Calculated properties

cubic niobium nitride by r2SCAN+rVV10 -> density 8.32 g/cm^3, decomposition energy ΔE_d (compound minus competing phases) 223 meV per atom, crystal binding energy relative to isolated atoms 6.97 eV per atom, density of states at the Fermi level 0.42 per eV per atom [observed: density = 8.4 g/cm³ (fcc, 298 K), cohesive energy = 7.405 eV per atom (NaCl type)]
Rb2LiYF6 [Fm-3m] by DFT-PBE -> density 3.85 g/cm^3, decomposition energy ΔE_d (compound minus competing phases) 24 meV per atom, crystal binding energy relative to isolated atoms 4.76 eV per atom
Tl2CrCl5 [P4/mmm] by r2SCAN+U -> density 4.58 g/cm^3, decomposition energy ΔE_d (compound minus competing phases) 39 meV per atom
BaCuScTe2S [Cmcm] by DFT-r2SCAN -> density 5.58 g/cm^3, decomposition energy ΔE_d (compound minus competing phases) 33 meV per atom, crystal binding energy relative to isolated atoms 4.42 eV per atom